rhombohedral SiP<sub>2</sub> (R-3m, rhombohedral) by r2SCAN+rVV10 => unit cell volume (hexagonal axes, Z = 3) 153.0 Å³
trigonal LaScO<sub>3</sub> (P3m1, trigonal) by SevenNet-0+D3(BJ) (machine-learned potential) => unit cell volume 69.06 Å³, number of atoms in the cell 5
matlockite-type BaFI by DFT (PBEsol) => unit cell volume 168.4 Å³, number of formula units Z 2
cubic Al (Fm-3m, cubic) by r2SCAN, at 300 K with vibrations => unit cell volume 64.84 Å³, number of atoms in the cell 4
Mg4Au3Ga (R-3m) by BLYP => unit cell volume (hexagonal axes) 456.8 Å³, number of formula units Z 3
Sr4MgNb3O12 (Im-3m) by DFT (r2SCAN) => unit cell volume (Z = 2) 518.4 Å³
tetragonal ScPt<sub>5</sub>Te<sub>2</sub> (I4/mmm, tetragonal) by DFT (r2SCAN) => unit cell volume (Z = 2) 313.6 Å³
cubic SnAu (Pm-3m, cubic) by DFT (LDA) => unit cell volume 41.22 Å³, number of atoms in the cell 2
cubic Cr<sub>4</sub>AgHgSe<sub>8</sub> (F-43m, cubic) by hybrid DFT (HSE06) => unit cell volume 1247 Å³, number of atoms in the cell 56
cubic YbRuH<sub>3</sub> (Pm-3m, cubic) by DFT (r2SCAN) => unit cell volume 47.20 Å³, number of formula units Z 1
monoclinic RuNb<sub>2</sub>O<sub>7</sub> (P2<sub>1</sub>/c, monoclinic) by r2SCAN+rVV10 => unit cell volume 456.0 Å³, number of formula units Z 4
SrCoIO6 (P312) by DFT (r2SCAN) => unit cell volume 118.7 Å³, number of atoms in the cell 9
TiWSi4 (Amm2) by DFT (PBEsol) => unit cell volume (12 atoms) 167.2 Å³
WO3 (Pm-3m) by WC => unit cell volume (Z = 1) 55.27 Å³
rhombohedral Be<sub>2</sub>Ti<sub>3</sub>N<sub>4</sub> (R-3m, rhombohedral) by DFT (r2SCAN) => unit cell volume (hexagonal axes) 229.0 Å³, number of formula units Z 3, volume per atom 8.480 Å³
hexagonal ZrZnAl (P-6m2, hexagonal) by DFT (r2SCAN) => unit cell volume (Z = 1) 52.23 Å³, volume per atom 17.41 Å³
orthorhombic HoPdSn (Pnma, orthorhombic) by DFT (r2SCAN) => unit cell volume (12 atoms) 260.3 Å³, volume per atom 21.69 Å³
cubic NbPtGa (F-43m, cubic) by SCAN => unit cell volume 213.3 Å³, number of formula units Z 4
tetragonal MgFeGaO<sub>4</sub> (P4<sub>1</sub>22, tetragonal) by DFT (r2SCAN) => unit cell volume 289.0 Å³, number of formula units Z 4
orthorhombic SmIrSb (Pnma, orthorhombic) by DFT (r2SCAN) => unit cell volume 263.0 Å³, number of formula units Z 4
GaAl3N4 (P3m1) by PET-OMAD-S (machine-learned potential) => unit cell volume 85.59 Å³, number of formula units Z 1
triclinic Zr<sub>7</sub>TiNb<sub>8</sub>O<sub>24</sub>N<sub>8</sub> (P1, triclinic) by hybrid DFT (HSE06) => unit cell volume (48 atoms) 528.0 Å³
wurtzite BeS (P63mc) by DFT (PBEsol) => unit cell volume 56.78 Å³, number of atoms in the cell 4, volume per atom 14.20 Å³
cubic ScRuGa<sub>2</sub> (Fm-3m, cubic) by DFT (r2SCAN) => unit cell volume (16 atoms) 244.4 Å³